Calculated properties

- FeAlO2Cl2 (Pmm2, #25): rev-vdW-DF2 (remark: not the ground state) magnetic moment 4.06 μB/formula unit
- Ti2CrC2N (I4mm): GGA-PBEsol (remark: another spin order may be lower) magnetic moment 1.28 μB per formula unit